{"compound": "Rb2OsO5", "space_group": "P6_3/mmc, No. 194", "method": "DFT-PBE", "net magnetic moment [μB per formula unit]": 0.00}
{"compound": "Ga4SnSb2Te", "space_group": "I-42m, No. 121", "method": "HSEsol", "net magnetic moment [μB per formula unit]": 0.00}